First-principles data

Compound & Space group & Method & Remark & Result \\
\hline
orthorhombic ordered InAs$_{0.25}$Sb$_{0.75}$ & Pmm2 & PET-OMat-S (machine-learned potential) & - & conventional cell volume 277.8 Å³; number of atoms in the cell 8 \\
monoclinic PdAu$_{2}$Cu$_{2}$Zn$_{2}$ & C2/m & DFT (PBEsol) & - & conventional cell volume (Z = 2) 197.7 Å³ \\
orthorhombic Al$_{3}$GaSb$_{2}$As$_{2}$ & Cmm2 & PET-OMAD-S (machine-learned potential) & - & volume of the conventional unit cell 413.3 Å³; number of formula units Z 2 \\
hexagonal LaRu$_{2}$ & P6/mmm & r2SCAN+SOC & - & cell volume 68.29 Å³; number of formula units Z 1; volume per atom 22.76 Å³ \\
trigonal Sb$_{2}$O$_{3}$ & P$\bar{3}$m1 & DFT (PBE) & - & conventional cell volume (5 atoms) 74.34 Å³ \\
monoclinic KNaLi$_{2}$Be$_{4}$P$_{4}$ & C2/m & DFT (PBEsol) & - & unit-cell volume 383.6 Å³; number of formula units Z 2; volume per atom 15.98 Å³ \\
orthorhombic Nb$_{2}$WCo$_{5}$ & Imm2 & r2SCAN meta-GGA & - & unit cell volume 201.7 Å³; number of formula units Z 2; volume per atom 12.61 Å³ \\
tetragonal HgGa$_{2}$Te$_{4}$ & I$\bar{4}$2m & r2SCAN meta-GGA & - & cell volume (Z = 2) 453.7 Å³; volume per atom 32.41 Å³ \\
orthorhombic Ti$_{3}$Fe & Immm & r2SCAN meta-GGA & - & volume of the unit cell (8 atoms) 118.6 Å³; volume per atom 14.83 Å³ \\
rhombohedral ScIn$_{2}$Al$_{2}$As$_{5}$ & R3m & DFT (PBEsol) & - & unit cell volume (hexagonal axes) 1556 Å³; number of atoms in the cell 60; volume per atom 25.93 Å³ \\
tetragonal MoPt$_{3}$Cu$_{2}$ & P4/mmm & HSE06 hybrid DFT & - & unit cell volume (Z = 1) 84.16 Å³ \\
monoclinic Pb$_{5}$Se$_{4}$Cl$_{2}$ & C2/m & r2SCAN+rVV10 & - & cell volume V 677.2 Å³; number of formula units Z 2 \\
trigonal As$_{2}$PCl & P3m1 & PBE+D3(BJ) & - & unit cell volume (Z = 3) 244.9 Å³ \\
α-WO$_{3}$ & P4/nmm & r2SCAN meta-GGA & - & volume of the unit cell 111.6 Å³; number of formula units Z 2; volume per atom 13.95 Å³ \\
tetragonal LaCoIrGe$_{2}$ & I$\bar{4}$m2 & SevenNet-0 (machine-learned potential) & - & cell volume (Z = 2) 184.6 Å³ \\
rhombohedral B$_{5}$P$_{3}$Sb$_{2}$ & R3m & DFT-LDA & - & cell volume (hexagonal axes, Z = 3) 411.4 Å³ \\
Al3NbMo4 & P4/mmm & DFT (PBEsol) & - & unit cell volume (8 atoms) 123.8 Å³; volume per atom 15.48 Å³ \\
orthorhombic YZr$_{5}$ & Amm2 & r2SCAN meta-GGA & - & conventional cell volume 296.3 Å³; number of atoms in the cell 12 \\
cubic ScCo$_{2}$As & Fm$\bar{3}$m & r2SCAN meta-GGA & - & cell volume V (16 atoms) 209.1 Å³; volume per atom 13.07 Å³ \\
BSi2Bi & I-42d & vdW-DF2 & - & unit cell volume (Z = 4) 338.2 Å³ \\
tetragonal FeNi$_{5}$ & P4/mmm & HSEsol & - & cell volume (Z = 1) 64.44 Å³ \\
rhombohedral LuB$_{3}$O$_{6}$ & R3c & r2SCAN meta-GGA & - & unit cell volume (hexagonal axes, 60 atoms) 656.4 Å³ \\
Tl3PbIn3I8 & R-3m & r2SCAN+rVV10 & - & unit cell volume (hexagonal axes, Z = 3) 1963 Å³ \\
rhombohedral Ca$_{2}$AlVO$_{6}$ & R$\bar{3}$ & r2SCAN meta-GGA & - & unit cell volume (hexagonal axes) 307.8 Å³; number of atoms in the cell 30 \\
Li2BaHfSi2O8 & P-3, no. 147 & HSE06 hybrid DFT & - & volume of the unit cell (Z = 1) 163.7 Å³ \\
monoclinic AuGe$_{4}$P$_{2}$ & C2/m & DFT (PBEsol) & - & unit cell volume (Z = 2) 271.3 Å³; volume per atom 19.38 Å³ \\
LiHg3 & Fm-3m & r2SCAN meta-GGA & - & unit-cell volume 349.6 Å³; number of formula units Z 4 \\
monoclinic La$_{6}$Ir$_{3}$Cd & P2$_{1}$/m & r2SCAN+rVV10 & - & volume of the unit cell (20 atoms) 608.2 Å³ \\
tetragonal Ta$_{2}$WCu & P4/mmm & EAM (force field) & doubtful: it relaxed to a cell whose proportions differ from the given one's by over 8% & volume of the conventional unit cell 63.53 Å³; number of atoms in the cell 4; volume per atom 15.88 Å³ \\
CdZn2O3 & P3m1 & DFT (PBE) & - & unit-cell volume (Z = 1) 82.14 Å³ \\
tetragonal SrCaF$_{4}$ & P4/mmm & DFT-LDA & - & unit cell volume 82.90 Å³; number of formula units Z 1 \\
Tl3YBi2Se6 & C2/m & r2SCAN+rVV10 & - & unit cell volume (Z = 2) 701.5 Å³ \\